BaIr2 [No. 227]
functional: r²SCAN
largest atomic moment: 0.28 μB
magnetisation: 0.10 T
size of the spin polarisation at Fermi level: 4 %
lead of parallel spins over the best other order: 6.5 meV per magnetic atom